Crystal & Space group & Case & Theory & Result \\
\hline
KBP2O7 & P-1 & - & r2SCAN+rVV10 & total magnetic moment per atom 0.0 μB per atom \\
fluorite-type AuIn2 & - & +2% [110] uniaxial strain & PBEsol & density of electronic states g(E) within roughly 0.2 eV on either side of the Fermi level 0.349 states/eV per atom; mean Fermi velocity ⟨vF⟩ 11.33 10⁵ m/s; ħω_p (directional average) 7.337 eV; (ρλ)_avg over directions 11.27 10⁻¹⁶ Ω m²; strain energy per atom 1.912 meV per atom; uniaxial stress σ (positive in tension) 1.361 GPa \\